Task: estimate the DFT-r2SCAN result for LaTiNbO6 in Cm, No. 8.
Answer: magnetic moment per formula unit 0.00 μB

Task: estimate the DFT-r2SCAN result for LiPt3B in P-62m, No. 189.
Answer: total spin moment 0.00 μB per formula unit

Task: estimate the DFT-r2SCAN result for Cd3V2O8 in Pmc21.
Answer: net moment m per formula unit 0.00 μB

Q: What does DFT-r2SCAN give for Mg3Nb2O8 in C2/m, No. 12?
A: The net moment is 0.00 μB/formula unit.

Task: estimate the DFT-r2SCAN result for SrNiSb2O6 in R3, No. 146 (remark: another spin order may be lower).
Answer: magnetic moment 2.0 μB per formula unit

Q: What does DFT-r2SCAN give for CsSrRu4As4 in Cmmm, No. 65?
A: The net moment is 0.00 μB/formula unit.

Q: What does r²SCAN+rVV10 give for Ba2SrBeO4 in P21/c?
A: The net magnetic moment is 0.00 μB/formula unit.

Task: estimate the DFT-r2SCAN result for YSbO4 in I41/a, No. 88.
Answer: magnetic moment 0.00 μB per formula unit